Simulation summary

According to r²SCAN, CsCoTaTe4 (I-4) has a cell volume V (14 atoms) of 536.5 Å³ and a volume per atom of 38.32 Å³.

At the PBEsol level, Sr3Ag2Cu2P4 (P-3m1) shows a cell volume V (Z = 1) of 228.7 Å³.